Computed values

Within r2SCAN+rVV10, Ti5In2Sb (I4/mcm) is found to have a volume of 19.0 Å3/atom.

Eu2PdSi3 (#191) was studied in r²SCAN (remark: metallic, and in good metals electrons carry most of the heat), where its Pugh ratio (K/G) equals 1.47, its longitudinal wave speed cL equals 4.78 km s⁻¹, its S-wave velocity VS equals 2.86 km s⁻¹, its vm equals 3.16 km s⁻¹, its θD equals 339 K and its minimum lattice thermal conductivity equals 0.76 W/mK.

La5Ag4Cd (#123) ((001) in-plane biaxial strain of +2%) was studied in MACE-MPA-0 (machine-learned potential), where its volume equals 29.0 Å3/atom.

Within r2SCAN+rVV10, WC(10-10) on TiN(100) is found to have a separation work of 2.28 J/m², a minimum atom–atom distance between film and substrate of 2.14 angstrom and a ΔΦ (film relative to the substrate) of 2.78 eV.

MgSc2O4 (#227) (temperature: 300) was studied in Boltzmann equation in r2SCAN, where its average κL at 300 K (BTE, r2SCAN) equals 23.06 W/mK, its lattice thermal conductivity along the least conductive direction at 300 K (r2SCAN) equals 23.1 W/mK, its κL,max/κL,min at 300 K (r2SCAN, BTE) equals 1.00, its mean ratio of phonon line width to phonon frequency at 300 K (DFT-BTE, r2SCAN) equals 1.13 % and its fractional contribution of intermode tunnelling to κph at T = 300 K from the phonon Boltzmann equation in r2SCAN equals 3.08 %.

The (001) surface of CuMg2(PO4)2 (#2) (O-terminated, with O and Mg beneath) was studied in r²SCAN, where its magnetization integrated within the sphere around each topmost Cu atom equals 0.69 μB.

Within HSE06 with r2SCAN's spin-orbit shift, monolayer HfSe2 stacked on monolayer PtTe2 (remark: unreliable, as it has next to no gap) is found to have a calculated Eg(bottom layer) of 0.646 eV and a calculated Eg(top layer) of 1.13 eV.

Within r²SCAN, ZrIrIn2 (#63) is found to have a plasma energy ħω_p of 3.49 eV, a root mean square (RMS) electron velocity on the Fermi surface of 6.55 ×10⁵ m/s, a ρ0λ product of 27.9 ×10⁻¹⁶ Ω m², a minimum plasma energy ħω_p of 1.99 eV, a largest intraband plasma frequency of 4.48 eV and a ρ × λ (best axis) of 17.9 ×10⁻¹⁶ Ω m².

Sr2MnNbO6 (#87) was studied in HSE06, where its calculated band gap Eg equals 1.77 eV.

Holes in ScNbO4 (scandium niobate) (#30) was studied in r2SCAN + SOC (remark: The holes are so heavy that they may hop rather than move in bands, which the calculation assumes), where its thermopower S with 1e+18 carriers/cm³ at 900 K equals 879 μV/K, its thermopower S with 1e+19 carriers/cm³ at 900 K equals 680 μV/K, its thermopower S with 1e+20 carriers/cm³ at 900 K equals 482 μV/K and its thermopower S with 1e+21 carriers/cm³ at 900 K equals 285 μV/K.

V4MoAl (#123) was studied in GGA-PBEsol, where its softest optical mode frequency at q = 0 (negative if unstable) equals 103.0 cm⁻¹, its phonon-limited in-plane resistivity ρab at 300 K equals 26.18 uOhm cm, its ρph(300 K) along c equals 42.51 uOhm cm, its EPC constant λ equals 0.419 and its electronic mean free path at T = 300 K equals 4.432 nm.

Within r2SCAN+D3(BJ), TiS3 (Cmcm) (+1.5% biaxial strain in the (010) plane) is found to have a softest optical mode frequency at q = 0 (negative if unstable) of 72.89 cm⁻¹.

Ag5(PO4)F2 (#38) was studied in r2SCAN + SOC (remark: The undoped crystal's own electrons and holes change the coefficient by 10 μV/K or more up to 10¹⁸ per cm³ at 300 K, up to 10¹⁹ at 600 K and up to 10²⁰ at 900 K, and the second set's often at heavier doping and lower temperature too. Those values, of which some even have their sign reversed, hang on the gap, and on giving electrons and holes the same relaxation time. r2SCAN usually makes a gap too narrow. HSE06 gives these bands a gap of 1.47 eV), where its intrinsic Seebeck coefficient along the c axis at 300 K equals -392 μV/K, its intrinsic Seebeck coefficient along the c axis at 600 K equals -219 μV/K and its intrinsic Seebeck coefficient along the c axis at 900 K equals -172 μV/K.

RhCd4 (#229) (double counting: fixed, kelvin: 600) was studied in PBEsol+DMFT at 600 K with a fixed double counting, where its percentage of magnetic-ion-derived states at the poorer edge of the DMFT gap Eg, reported as 0 if Eg is zero or set by a wide band equals 0.00 %.

La3Pt8Sn (#160) was studied in r²SCAN, where its real permittivity ε′ at 633 nm equals 7.7 and its imaginary dielectric function ε2(633 nm) equals 26.

Within r²SCAN, Ru2FeGa (#123) is found to have an average Ru Bader charge of -0.53 e, an average Fe Bader charge of 0.55 e and an average Ga Bader charge of 0.50 e.

LiAlS2 (lithium aluminum disulfide) (#122) was studied in EV93, where its ε∞ (isotropic average) equals 3.963, its n_avg (long-wavelength limit, mean over directions) equals 1.991 and its birefringence n∥ − n⊥ relative to the optic axis equals 0.033.

Within r²SCAN, V4Mn3Co (#47) is found to have a compression modulus of 95 GPa.

Within r²SCAN, kotulskite (palladium monotelluride) (#194) (at 300 kelvin) is found to have a cubic anharmonic force as a percentage of the harmonic force at classical thermal displacements of 27, a percent 4-phonon contribution to τ⁻¹ of heat-carrying phonons of 13 and a coherences' conductivity κC as a percentage of total lattice thermal conductivity of 9.

BaLaAg2O4 (#123) was studied in r2SCAN, from the optical spectrum, where its plasma frequency of the conduction electrons equals 3.62 eV.

Within r2SCAN+U, MnF4 (manganese tetrafluoride) (#109) is found to have a calculated band gap Eg of 2.31 eV.

Ne (Fm-3m) was studied in rVV10, where its compression modulus equals 3 GPa. When Ne (fcc, Fm-3m) is measured, the bulk modulus is 1.09 GPa (low temperature).

Within r2SCAN+U, CeICl (#186) is found to have a compression modulus of 13 GPa.

NiSiF6 (nickel fluosilicate) (#148) was studied in r2SCAN+U, where its magnetization M equals 0.25 μ_B/atom.

Sr6ScGa(BO3)6 (#148) (at 300 kelvin) was studied in r²SCAN, where its cubic anharmonic force as a percentage of the harmonic force at classical thermal displacements equals 14, its percent 4-phonon contribution to τ⁻¹ of heat-carrying phonons equals 5 and its coherences' conductivity κC as a percentage of total lattice thermal conductivity equals 15.

Within r²SCAN, AgCuO2 (C2/m) is found to have a CIE L* of 62, a colour parameter a* of 4, a b* (CIELAB color) of -3 and a colour coordinate C* (CIELAB) of 5.

Mg2Ag3Sn (P2/m) was studied in r²SCAN, where its DOS at the Fermi level equals 0.23 per eV per atom.

Within r2SCAN+rVV10, ZnBeI4 (#23) is found to have a conduction-band density-of-states effective mass of 0.71 m_e, an effective DOS Nc (T = 300 K) of 1.5e+19 per cm³, a ΔE to next CB of 1.16 eV, an effective mass of a hole (m*h) of 1.1 m_e, a m*_DOS,h of 3.7 m_e and a NV (300 K) of 1.8e+20 per cm³.

Mg7Sn2Bi2 (#65) was studied in r²SCAN, where its shear modulus equals 21.7 GPa, its elastic modulus equals 53.7 GPa, its Poisson's ratio ν equals 0.24, its calculated density equals 4.38 g cm⁻³, its bulk modulus B equals 33.7 GPa and its universal elastic anisotropy (AU) equals 0.66.

Within r2SCAN+rVV10, YCo5(10-10) on Ca2Si(001) is found to have a minimum atom–atom distance between film and substrate of 2.44 angstrom and an interface dipole barrier of 1.97 eV.

Si4GeSn3 (#8) (ε_[100] = -3%, uniaxial) was studied in GGA-PBEsol, where its volume equals 24.9 Å3/atom.

Ag2MoTe4O12 (C2/c) was studied in r²SCAN, where its average volume of silver atoms by Bader partitioning equals 18.4 Å³, its average volume of molybdenum atoms by Bader partitioning equals 9.0 Å³, its average volume of tellurium atoms by Bader partitioning equals 17.4 Å³ and its average volume of oxygen atoms by Bader partitioning equals 14.0 Å³.